## LiAlGe [F-43m]
Boltzmann equation in r2SCAN results
mean lattice thermal conductivity in r2SCAN at 300 K: 18.07 W/(m K)